First-principles data

Within r²SCAN+rVV10 with HSE06 band edges, the C_{P} defect in In2Sr3P4 (Pnnm) (Wyckoff site 4g, x = 0.24, y = 0.57, z = 0) is found to have an emission width at 300 K (hole capture at charge -1) of 0.31 eV.
Within hybrid DFT (HSE06), GaCu2ErSr2O7 (Ima2) (remark: 4f levels left out) is found to have a calculated band gap of 2.8 eV.
Within hybrid DFT (HSE06), the SnBa2Te3 (11-20) surface (P-3m1) (9.5 Å thick film) is found to have a calculated band gap of 2.0 eV.
Within r²SCAN+rVV10, rhombohedral Pd20Te7(01-12) grown on wurtz-stannite Cu2MgSiS4(010) (remark: this method failed a lab check: work of separation) is found to have a work of separation of 0.920 J/m².